DFT results

DFT-r2SCAN run on YGe0.733Ga0.267 [Cmcm], random alloy finished: ΔE_mix = -21.9 meV atom⁻¹, alloy interaction parameter = -0.224 eV per shared site, total spin moment per atom = 0.00 Bohr magnetons per atom, calculated density = 5.80 g/cc, volume expansion relative to Vegard's rule = -0.2 %
r2SCAN+U run on Ti2V2O7 [P1], random alloy finished: ΔE_mix = -65.9 meV atom⁻¹, alloy interaction parameter = -0.725 eV per shared site, total spin moment per atom = 0.36 Bohr magnetons per atom, calculated density = 4.46 g/cc, volume expansion relative to Vegard's rule = 0.2 %